Simulation summary

KAgCoO2 [P-1] by PBE+U -> conventional cell volume 368.6 Å³, number of formula units Z 4
PtNi3CuAl3 intermetallic [No. 99] by DFT (PBE) -> conventional cell volume (Z = 1) 100.3 Å³
strontium titanium oxide SrTiO3 [No. 74] by MACE-MPA-0 (machine-learned potential) -> conventional cell volume 245.0 Å³, number of atoms in the cell 20
ZrW2S4Se2 [P-3m1] by rev-vdW-DF2 -> volume of the unit cell 179.8 Å³, number of atoms in the cell 9, volume per atom 19.98 Å³
ordered LiGaSi0.25Ge0.75 [No. 215] by PET-OMat-S (machine-learned potential) -> volume of the unit cell 212.7 Å³, number of atoms in the cell 12
magnesium scandium oxide Mg5Sc2O8 [No. 71] by DFT (r2SCAN) -> unit cell volume (Z = 2) 313.2 Å³
Al3 As1 B3 N5 [No. 8] by DFT (LDA) -> volume of the unit cell 288.1 Å³, number of formula units Z 2, volume per atom 12.01 Å³
C1 N2 Sn1 Y4 [No. 156] by DFT (PBE) -> volume of the unit cell (8 atoms) 148.4 Å³
BaSrAu2Sn [Cm] by PET-MAD-S 1.6 (machine-learned potential) -> unit-cell volume 867.9 Å³, number of formula units Z 6
magnesium zinc selenide MgZn3Se4 [No. 221] by DFT (PBE) -> unit cell volume 158.4 Å³, number of formula units Z 1
sodium bismuth telluride NaBiTe2 [No. 166] by r2SCAN+rVV10 -> unit cell volume (hexagonal axes) 387.7 Å³, number of formula units Z 3
MgScPtRh intermetallic [No. 216] by DFT (LDA) -> cell volume (Z = 4) 244.4 Å³, volume per atom 15.28 Å³
titanium iridium germanide TiIrGe [No. 187] by DFT (PBEsol) -> unit cell volume (3 atoms) 44.20 Å³
Co3 Ge1 Ir1 Si3 [No. 6] by SevenNet-0 (machine-learned potential) -> volume of the unit cell (Z = 1) 102.0 Å³, volume per atom 12.75 Å³
Ge1 O1 Ti2 [No. 160] by DFT (PBEsol) -> volume of the conventional unit cell (hexagonal axes) 149.5 Å³, number of formula units Z 3, volume per atom 12.46 Å³
SrCd2Pt intermetallic [No. 63] by hybrid DFT (HSE06) -> unit-cell volume (16 atoms) 392.2 Å³
F1 S1 Y1 [No. 186] by DFT (PBEsol) -> volume of the unit cell 112.6 Å³, number of atoms in the cell 6
ordered Ge1.5Sn1.5N4 [No. 174] by PET-OMat-S+D3(BJ) (machine-learned potential) -> cell volume (14 atoms) 199.0 Å³
CaPtZnAl2 intermetallic [No. 107] by vdW-DF-C09 -> volume of the unit cell 189.5 Å³, number of atoms in the cell 10
corundum-type Ti2O3 [No. 167] by PBE+D3 -> cell volume (hexagonal axes) 308.7 Å³, number of formula units Z 6
SbO(PO4) [C2/c] by hybrid DFT (HSE06) -> conventional cell volume 350.3 Å³, number of formula units Z 4
InGaPAs [P3m1] by PET-OMAD-S (machine-learned potential) -> volume of the conventional unit cell (12 atoms) 289.0 Å³
Mg1 O6 Pb2 Te1 [No. 139] by DFT (PBE) -> unit-cell volume (Z = 2) 263.1 Å³
TiCu2Al intermetallic [No. 99] by WC -> volume of the conventional unit cell (4 atoms) 54.07 Å³